DFT results

S<sub>4</sub>Se<sub>2</sub>Te<sub>2</sub>V<sub>3</sub>W in P3m1, cell parameters taken from WMo<sub>3</sub>S<sub>4</sub>Se<sub>2</sub>Te<sub>2</sub> by PBEsol+DMFT -> electronic heat capacity coefficient γ 59.93 mJ/(mol K²)
C<sub>7</sub>H<sub>6</sub>N<sub>4</sub>S in P-1 by r²SCAN+rVV10 -> isochoric heat capacity (50 K) 45 J/(mol K), isochoric heat capacity (100 K) 86 J/(mol K), isochoric heat capacity (200 K) 142 J/(mol K), isochoric heat capacity (298 K) 187 J/(mol K), isochoric heat capacity (600 K) 290 J/(mol K), isochoric heat capacity (1000 K) 358 J/(mol K)
Ag<sub>6</sub>GaZn<sub>6</sub> in P6/mmm by r2SCAN -> energy above hull 57 meV/atom, cohesive energy 2.21 eV/atom, states at Fermi level 0.25 per eV per atom, unenhanced Sommerfeld coefficient 7.5 mJ/(mol K²), density 8.72 g/cm³
Ni<sub>2</sub>Pt<sub>6</sub>Rh in C2/m by r2SCAN -> energy above hull 11 meV/atom, cohesive energy 5.51 eV/atom, states at Fermi level 0.72 per eV per atom, unenhanced Sommerfeld coefficient 15.30 mJ/(mol K²), density 17.81 g/cm³, formation energy with spin-orbit coupling -0.072 eV/atom
CoNi<sub>5</sub> in P4/mmm, +1.5% (001) biaxial strain by PBEsol+DMFT -> electronic heat capacity coefficient γ 123.00 mJ/(mol K²)
ScMg15 in P-6m2 by r2SCAN -> energy above hull 6 meV/atom, cohesive energy 1.86 eV/atom, states at Fermi level 0.45 per eV per atom, unenhanced Sommerfeld coefficient 17.0 mJ/(mol K²), density 1.87 g/cm³
Se<sub>6</sub>Ta<sub>3</sub>V in P6<sub>3</sub>22 by r2SCAN -> energy above hull 0.0 meV/atom, cohesive energy 5.38 eV/atom, states at Fermi level 0.14 per eV per atom, unenhanced Sommerfeld coefficient 3.3 mJ/(mol K²), density 8.79 g/cm³, formation energy with spin-orbit coupling -1.001 eV/atom
F<sub>6</sub>PdY in P-1 by r2SCAN -> vibrational entropy (50 K) 24.8 J/(mol K), vibrational entropy (100 K) 69.6 J/(mol K), vibrational entropy (200 K) 153.6 J/(mol K), vibrational entropy (298 K) 218.4 J/(mol K), vibrational entropy (600 K) 346.4 J/(mol K), vibrational entropy (1000 K) 445.6 J/(mol K)
Sm2(CN2)3 in C2/m by r2SCAN -> vibrational entropy (50 K) 14 J/(mol K), vibrational entropy (100 K) 52 J/(mol K), vibrational entropy (200 K) 132 J/(mol K), vibrational entropy (298 K) 198 J/(mol K), vibrational entropy (600 K) 341 J/(mol K), vibrational entropy (1000 K) 463 J/(mol K)
FePb4 in P4/mcc by PBEsol+DMFT -> electronic heat capacity coefficient γ 67.45 mJ/(mol K²)
a-Fe<sub>71</sub>Zr<sub>14</sub>Co<sub>9</sub>Si<sub>6</sub> by r2SCAN (remark: a learned potential made the glass; some cells are partly ordered) -> vibrational entropy at 300 K 3.63 k_B per atom, zero-point energy 36.1 meV/atom
AsBaMnPRh in C222<sub>1</sub> by PBEsol+DMFT -> electronic heat capacity coefficient γ 10.350 mJ/(mol K²)